Computed values

* K2NiAlO4 (I-4): r2SCAN+U net moment per formula unit 3.00 μB
* MnCr5O16 (P2/m): r2SCAN+U net moment per formula unit 0.00 μB
* RbMn2AsPo (P4/nmm): r²SCAN net moment per formula unit 0.00 μB
* MgRuO4 (P2/c): r²SCAN net moment per formula unit 0.00 μB
* Fe5In (P4/mmm): r²SCAN (remark: another spin order may be lower) net moment per formula unit 12.98 μB
* Ni8OSe15 (P1): r²SCAN net moment per formula unit 0.00 μB
* Pb3(BO3)2 (R-3): r2SCAN+rVV10 net moment per formula unit 0.00 μB
* Mo3N2H (P6_3/mmc): r²SCAN net moment per formula unit 0.00 μB
* Rh2Cu2Sb (R-3m): r2SCAN+rVV10 net moment per formula unit 0.00 μB
* LiTi2N3 (Cmcm): GGA-PBE net moment per formula unit 0.00 μB
* NiPdGe (Pnma): r²SCAN net moment per formula unit 0.00 μB
* CdSn3O7 (P-1): HSE net moment per formula unit 0.00 μB
* ScCu3Ga2 (P6_3/mmc): r²SCAN net moment per formula unit 0.00 μB
* SiH4 (C2/c): r2SCAN+D3 net moment per formula unit 0.00 μB
* SrCuZnGaS4 (P31): HSEsol net moment per formula unit 0.00 μB
* PtO2 (Pa-3): B3LYP net moment per formula unit 0.00 μB
* MnFeNiGa (F-43m): PBEsol+SOC net moment per formula unit 4.02 μB
* WB6 (R-3c): r²SCAN net moment per formula unit 0.00 μB
* SrFe2O6 (P-31m): r2SCAN+SOC (remark: not the ground state) net moment per formula unit 6.00 μB
* Mg2CdGa (I4/mcm): r²SCAN net moment per formula unit 0.00 μB
* SrEuPd2As2 (Imm2): r²SCAN (remark: another spin order may be lower) net moment per formula unit 6.68 μB
* TiBiTe2 (P-6m2): AM05+SOC net moment per formula unit 0.28 μB
* KNa3SiO4 (P-1): r²SCAN net moment per formula unit 0.00 μB
* TaFeIrNi (Pmmm): LDA net moment per formula unit 1.37 μB
* FeC2 (P-6m2): r²SCAN net moment per formula unit 0.00 μB
* ZnBe4S5 (P2_1): HSE net moment per formula unit 0.00 μB
* Cu3Au-type Pt3Sn: MS2 net moment per formula unit 0.00 μB
* Mn2Ge3O8 (R-3m): HSE net moment per formula unit 0.00 μB
* BeMoO4 (C222_1): r2SCAN+U net moment per formula unit 0.00 μB
* Sc5Co (Cmcm): r²SCAN net moment per formula unit 2.08 μB
* SrFeRuO6 (P312): r2SCAN+rVV10 (remark: other calculations of this phase find no net moment) net moment per formula unit 6.00 μB
* Li3Zn5Al3 (P3m1): r²SCAN net moment per formula unit 0.00 μB